Calculated properties

## rhombohedral Yb2FeAl3 (R-3m, rhombohedral)
r2SCAN results
energy above the convex hull: 9 meV atom⁻¹
cohesive energy: 3.62 eV/atom
N(E_F): 0.77 per eV per atom
bare Sommerfeld coefficient: 10.98 mJ/(mol K²)
density: 7.02 g/cm³
formation enthalpy with spin-orbit coupling: -0.390 eV/atom

## orthorhombic Mn5Co6Sb (Immm, orthorhombic)
r2SCAN results
energy above the convex hull: 38 meV atom⁻¹
cohesive energy: 4.06 eV/atom
N(E_F): 0.58 per eV per atom
bare Sommerfeld coefficient: 16.4 mJ/(mol K²)
density: 8.59 g/cm³
formation enthalpy with spin-orbit coupling: -0.142 eV/atom

## tetragonal V2MoSn (P4/mmm, tetragonal)
r2SCAN results
energy above the convex hull: 107 meV atom⁻¹
cohesive energy: 4.60 eV/atom
N(E_F): 0.59 per eV per atom
bare Sommerfeld coefficient: 5.52 mJ/(mol K²)
density: 8.34 g/cm³
formation enthalpy with spin-orbit coupling: -0.037 eV/atom

## tetragonal Ta2Nb5Mo (I4/mmm, tetragonal)
r2SCAN results
energy above the convex hull: 28 meV atom⁻¹
cohesive energy: 6.74 eV/atom
N(E_F): 1.21 per eV per atom
bare Sommerfeld coefficient: 22.72 mJ/(mol K²)
density: 10.84 g/cm³
formation enthalpy with spin-orbit coupling: -0.033 eV/atom

## tetragonal Sc2CoPt (P4/mmm, tetragonal)
r2SCAN results
energy above the convex hull: 0.0 meV atom⁻¹
cohesive energy: 5.47 eV/atom
N(E_F): 0.35 per eV per atom
bare Sommerfeld coefficient: 3.28 mJ/(mol K²)
density: 8.49 g/cm³
formation enthalpy with spin-orbit coupling: -0.846 eV/atom

## tetragonal Mn2RhPd9 (P4/mmm, tetragonal)
r2SCAN results
energy above the convex hull: 38 meV atom⁻¹
cohesive energy: 4.29 eV/atom
N(E_F): 0.80 per eV per atom
bare Sommerfeld coefficient: 22.7 mJ/(mol K²)
density: 10.92 g/cm³

## trigonal SrAl2Sn2 (P-3m1, trigonal)
r2SCAN results
energy above the convex hull: 45 meV atom⁻¹
cohesive energy: 3.42 eV/atom
N(E_F): 0.13 per eV per atom
bare Sommerfeld coefficient: 1.55 mJ/(mol K²)
density: 4.48 g/cm³
formation enthalpy with spin-orbit coupling: -0.319 eV/atom

## VWB2 (Pmc21)
r2SCAN results
energy above the convex hull: 14 meV atom⁻¹
cohesive energy: 6.94 eV/atom
N(E_F): 0.44 per eV per atom
bare Sommerfeld coefficient: 4.16 mJ/(mol K²)
density: 11 g/cm³
formation enthalpy with spin-orbit coupling: -0.673 eV/atom